Calculated properties

Calculations on YMgAlSe₄ (space group Imma) with r2SCAN+rVV10 yield a B0 of 67 GPa. With r2SCAN+rVV10, we obtain for AcPtI (space group P-3m1) a B0 of 30 GPa. Calculations on YCuSi₂ (space group Cmcm) with r²SCAN yield a B0 of 114 GPa. Calculations on Cd₂Hg₃Zn₃Se₈ (space group P3m1) with PET-MAD-S 1.6 (machine-learned potential) yield a B0 of 51 GPa. With r2SCAN+U, we obtain for Co3Mn7O11 (space group P21) a B0 of 123 GPa. With r2SCAN+rVV10, we obtain for BiInS₂ (space group P2₁/m) a B0 of 48 GPa. Calculations on Pr₂Mn₂Co₁₅ (space group R-3m) with r²SCAN yield a B0 of 143 GPa. With PBEsol, we obtain for HgIn₂Se₂ (space group R-3m) (remark: doubtful: it relaxed to a cell whose proportions differ from the given one's by over 8%) a B0 of 18 GPa. With r²SCAN, we obtain for TbPt2Sn (space group P63/mmc) a B0 of 142 GPa. With r²SCAN, we obtain for MnAu₈In₂ (space group Immm) a B0 of 119 GPa. Calculations on HfTa₃Nb₄ (space group Cmmm) with MACE-MPA-0 (machine-learned potential) yield a B0 of 150 GPa. Calculations on LiZnGe (space group P-6m2) with r²SCAN yield a B0 of 59 GPa. With PET-MAD-S 1.6 (machine-learned potential), we obtain for MgCd₄S₂Te₃ (space group R3m) a B0 of 43 GPa. With r2SCAN+rVV10, we obtain for Bi₂SbTe₃ (space group P-3m1) a B0 of 33 GPa. With r²SCAN, we obtain for ScYAl₂N₄ (space group P2/m) a B0 of 218 GPa. Calculations on Sc₄HC₂SbO (space group P6₃mc) with r²SCAN yield a B0 of 106 GPa. Calculations on Cu₂As₄S₃Cl₂ (space group P2₁/m) with r2SCAN+rVV10 yield a B0 of 25 GPa. With r2SCAN+rVV10, we obtain for Sr₃Ag₂Bi₄ (space group C2/m) a B0 of 42 GPa. With PBEsol, we obtain for V₂SiO₅ (space group I4₁/amd) a B0 of 199 GPa. With PET-MAD-S 1.6 (machine-learned potential), we obtain for CaRuRhAs2 (space group I-4m2) a B0 of 70 GPa. Calculations on VSb (space group Pnma) with r²SCAN yield a B0 of 81 GPa. Calculations on NiGaTe₂ (space group I-42d) with r2SCAN+rVV10 yield a B0 of 58 GPa. With PET-OMAD-S (machine-learned potential), we obtain for Sc₃ZnIn₃Si₂ (space group P-62m) a B0 of 82 GPa. With r²SCAN, we obtain for ScAlF₆ (space group R-3) a B0 of 21 GPa.